When interstitial Si in silicon diselenide (SiSe2) (space group P21/c, #14) (in the growth that favours it most) is calculated with r2SCAN+rVV10 with HSE06 band edges, the defect formation energy at the valence band maximum (q = +3) is 0.52 eV, the defect formation energy at the valence band maximum (q = +2) is 0.16 eV, the defect formation energy at the valence band maximum (q = +1) is 1.20 eV, the defect formation energy at the valence band maximum (q = 0) is 2.28 eV, the defect formation energy at the valence band maximum (q = -1) is 4.78 eV and the defect formation energy at the valence band maximum (q = -2) is 7.59 eV.
We ran r2SCAN with HSE06 band edges on Se on Hg's site in HgBeSe2 (space group I-42d) (in the growth that favours it most) (remark: further charges may be stable) and found that its defect formation energy at the valence band maximum (q = +2) is 0.76 eV, its defect formation energy at the valence band maximum (q = +1) is 0.87 eV, its defect formation energy at the valence band maximum (q = 0) is 1.34 eV, its defect formation energy at the valence band maximum (q = -1) is 2.92 eV and its defect formation energy at the valence band maximum (q = -2) is 4.45 eV.